Calculated properties

formula & space group & case & expt. & functional & result \\
\hline
ZnV2O4 & P1 & - & - & r2SCAN+U & Zn 3d orbital occupancy per atom 9.9; occupied Zn 3d band centre relative to the VBM -6.05 eV; V 3d orbital occupancy per atom 3.1; occupied V 3d band centre relative to the VBM -2.58 eV; O 2p orbital occupancy per atom 5.1; occupied O 2p band centre relative to the VBM -4.70 eV \\
tetragonal In-Bi compound In$_{7}$Bi & I4/mmm & - & - & r²SCAN & average partial charge on indium by Bader partitioning 0.04 e; average partial charge on bismuth by Bader partitioning -0.25 e \\
CdClF2H & P2_1/m & - & - & HSE & calculated VBM–CBM gap 4.07 eV \\
tetragonal magnesium tin phosphide (MgSnP$_{2}$) & I$\bar{4}$2d & (001) face, terminated by a half-occupied layer of P, with MgSn beneath, from the bulk band edges & - & r²SCAN & surface EA 3.89 eV \\
tetragonal Hf-Ru-Au compound Hf$_{3}$Ru$_{2}$Au & P4/mmm & - & - & r²SCAN & density of states at the Fermi level 0.41 per eV per atom \\
tetragonal gallium sesquitelluride (Ga$_{2}$Te$_{3}$) & I4$_{1}$md & point defect Si$_{\mathrm{Ga}}$, 1 in 12 & undoped Ga2Te3 (sphalerite type, F-43m): band gap = 1.1 eV & HSE & calculated largest eigenvalue gap in the neighborhood of the Fermi level 1.039 eV; calculated ε(lowest unoccupied) − ε(highest occupied) 0.000 eV \\
triclinic CaHgP$_{2}$O$_{7}$ & P$\bar{1}$ & - & - & r²SCAN & hole mass m$_{h}$ at 10° off the b-axis 1.5 mₑ; hole effective mass at 16° from the normal to the bc plane 6.9 mₑ; m$_{h}$ at 13° to the (001) plane normal 12 mₑ \\
tetragonal cobalt zinc germanide (Co$_{2}$Zn$_{2}$Ge) & P4/mbm & - & - & r²SCAN & maximum local spin magnetic moment μ$_{spin}$ within a sphere 1.10 μ_B; energy difference E$_{non}$-AM − E$_{AM}$ between the most stable non-altermagnetic and altermagnetic orders -45 meV per magnetic atom \\
Cs2CdTiS4 & Fddd & - & - & r2SCAN+rVV10 & nearest-neighbour bond length d(Ti–S) 2.28 Å; nearest-neighbour bond length d(Cd–S) 2.51 Å; nearest-neighbour bond length d(Cs–S) 3.56 Å \\
monoclinic Sr-Ir-Cd compound Sr$_{2}$IrCd & Cm & +2.25% biaxial strain in the (001) plane, other dimensions held & - & GGA-PBEsol & calculated VBM–CBM gap 0.00 eV \\
rhombohedral SrCaNF & R3m & point defect Nd$_{\mathrm{Ca}}$ & - & r2SCAN with HSE06 band edges & unpaired electron count excluding 4f shells at charge +1 0.00; unpaired electron count excluding 4f shells at charge 0 1 \\
rhombohedral Sb$_{4}$Al$_{3}$PAs$_{6}$ & R3m & - & - & GGA-PBEsol & volume per atom 28.0 Å³/atom \\